{"formula": "HgAsP", "sg": "R3m", "xc": "r²SCAN + spin-orbit coupling", "remark": "The undoped crystal's own electrons and holes change the coefficient by 10 μV/K or more up to 10¹⁸ per cm³ at 600 K and up to 10¹⁹ at 900 K, and the second set's often at heavier doping and lower temperature too. Those values, of which some even have their sign reversed, hang on the gap, and on giving electrons and holes the same relaxation time. r2SCAN usually makes a gap too narrow. HSE06 gives these bands a gap of 0.70 eV", "S (undoped, 300 K) [uV/K]": -246, "S (undoped, 600 K) [uV/K]": -149, "S (undoped, 900 K) [uV/K]": -120}